Computed values

| compound | symmetry | functional | result |
|---|---|---|---|
| H3NO3W | P1 | r²SCAN+rVV10 | cell volume (16 atoms) 150.9 Å³ |
| MgO2Zn | C2/m | DFT-PBE | cell volume (16 atoms) 158.2 Å³ |
| MgO8Zn7 | Cm | DFT-r2SCAN | cell volume 377.9 Å³; number of atoms in the cell 32 |
| Al2AsP | Pmn2_1 | DFT-PBE | cell volume 177.7 Å³; number of formula units Z 2; volume per atom 22.21 Å³ |
| S2Se2TiV | P-3m1 | r²SCAN+rVV10 | cell volume (Z = 1) 119.0 Å³ |
| MgZn5S5Se | P3m1 | DFT-r2SCAN | cell volume 246.9 Å³; number of atoms in the cell 12; volume per atom 20.58 Å³ |
| GdAgSn | P63mc | DFT-r2SCAN | cell volume 145.2 Å³; number of formula units Z 2 |
| Al2S3Te2 | C2/m | MACE-MPA-0+D3(BJ) (machine-learned potential) | cell volume (14 atoms) 383.1 Å³; volume per atom 27.37 Å³ |
| CdZn5O6 | P31m | MACE-MPA-0 (machine-learned potential) | cell volume (12 atoms) 156.9 Å³ |
| AlTaTi2 | Fm-3m | LAK | cell volume (Z = 4) 275.6 Å³ |
| C2Sm2Te | C2/c | DFT-r2SCAN | cell volume 431.4 Å³; number of formula units Z 4; volume per atom 21.57 Å³ |
| NTaTi | Cmmm | DFT-PBE | cell volume (Z = 4) 156.1 Å³ |
| lithium hexafluoroarsenate(V) | R-3 | DFT-r2SCAN | cell volume (hexagonal axes, Z = 3) 276.5 Å³; volume per atom 11.52 Å³ |
| Mn2Sb2Te5 | P6_3/mmc | DFT-r2SCAN | cell volume (18 atoms) 540.5 Å³ |
| 8H hexagonal perovskite Ba4LiO12Ta3 | - | r²SCAN0 | cell volume (40 atoms) 549.6 Å³ |
| titanium disulphide | P-3m1 | DFT (LDA) | cell volume 51.63 Å³; number of atoms in the cell 3 |
| Ga2SiTe5 | C2/m | r²SCAN+rVV10 | cell volume (32 atoms) 1042 Å³ |
| AgAl2NaTe4 | I-4 | PET-OMat-S (machine-learned potential) | cell volume 531.7 Å³; number of formula units Z 2 |
| CuPd | P-6m2 | PET-OMAD-S (machine-learned potential) | cell volume (Z = 1) 26.27 Å³; volume per atom 13.13 Å³ |
| O8Ti3Zn2 | P6_3mc | r²SCAN+U | cell volume (26 atoms) 284.2 Å³ |
| TlPSSe2 | Immm | DFT-HSE06 | cell volume (20 atoms) 585.9 Å³ |
| Y2O3 | R-3c | DFT-PBEsol | cell volume (hexagonal axes, Z = 6) 428.4 Å³ |
| Sc3Cu4Ga4 | Immm | DFT-r2SCAN | cell volume (22 atoms) 352.4 Å³ |
| orthorhombic tungsten diphosphide | - | PET-MAD-S 1.6 (machine-learned potential) | cell volume 177.7 Å³; number of atoms in the cell 12; volume per atom 14.81 Å³ |
| Y3SnGe3 | Cmcm | DFT-PBEsol | cell volume 626.8 Å³; number of atoms in the cell 28; volume per atom 22.39 Å³ |
| ScGaSe2Te | R3m | PBE+D3(BJ) | cell volume (hexagonal axes) 363.4 Å³; number of atoms in the cell 15 |
| Al2BaO6Zr | R32 | DFT-PBEsol | cell volume (hexagonal axes, Z = 3) 324.7 Å³ |
| Sr3CuSn3 | C2/m | DFT-r2SCAN | cell volume 852.0 Å³; number of atoms in the cell 28; volume per atom 30.43 Å³ |
| Fe2Ni4S3Se | Cm | DFT-PBEsol | cell volume 242.1 Å³; number of formula units Z 2 |
| ZrNbMoN3 | P-3m1 | MS-PBEl | cell volume 130.3 Å³; number of formula units Z 2 |
| K2CrSe2 | Cmc21 | DFT-PBE | cell volume 594.4 Å³; number of atoms in the cell 20 |
| FeMnNi2 | Pmmm | MEAM (force field) | cell volume (4 atoms) 46.40 Å³ |